Calculated properties

[HSE06] RbK2ZrF7 in Cm: calculated energy band gap = 8.43 eV
[HSE06] CaAlOsO₆ in P3̄1c, No. 163: calculated energy band gap = 1.16 eV
[GW (G0W0 from r²SCAN)] Li₂PbO₃ in C2/c, No. 15: calculated energy band gap = 2.57 eV
[vdW-DF3-opt2] (101̄1) Ta₅Ni₈ surface in R3̄m, No. 166, film 8.1 angstroms in thickness: calculated energy band gap = 0.00 eV
[HISS] ZnAl₂O₄ in Cmcm, No. 63: calculated energy band gap = 6.91 eV
[HSE06] andalusite (Al₂SiO₅): calculated energy band gap = 6.83 eV [measured: band gap 9.2 eV (andalusite, 300 K, normal-incidence specular reflectance)]
[HSE06] La2PtGa3 in Imm2: calculated energy band gap = 0.00 eV
[HSE06] ScPbO2Cl in I4mm: calculated energy band gap = 4.39 eV
[r²SCAN] Ba2Ga3Si in Amm2: calculated energy band gap = 0.00 eV
[r²SCAN] LaRh₆In₅ in Cmmm, No. 65: calculated energy band gap = 0.00 eV
[HSE06] CaSnO₃ in Cmcm, No. 63: calculated energy band gap = 4.33 eV [measured: CaSnO3 (perovskite, Pnma): optical gap 4.44 eV]
[r²SCAN+rVV10] SrAg2AlSe4 in I222: calculated energy band gap = 0.00 eV
[HSE06] CmClF₂ in Cmcm, No. 63: calculated energy band gap = 6.36 eV
[HSEsol] ZnPdAu₆ in I4/mmm, No. 139: calculated energy band gap = 0.00 eV
[r²SCAN+rVV10] Cs₂RbHgCl₅ in Cmc2₁, No. 36: calculated energy band gap = 2.50 eV
[r²SCAN+D3(BJ)] ZrSn₂S₃Se₃ in Cm, No. 8: calculated energy band gap = 0.59 eV